Compound  Space group  Case  Functional  Remark  Result
Tm5(BO3)2F9  C2/c  -  DFT (r2SCAN)  -  elastic constant C46 -14.4 GPa
alpha-N  Pa-3  at 3 GPa  vdW-DF3-opt1  doubtful: the result may have an error that comes from the set-up or the analysis  wavenumber of the lowest-lying optical phonon at the Brillouin zone centre (negative if imaginary) 34.54 cm-1
CaGe2O5  P-1  -  DFT (r2SCAN)  -  formation energy from the elements -2.28 eV per atom
LiCoF4  P21/c  -  hybrid DFT (HSE06)  -  computed E_g 4.41 eV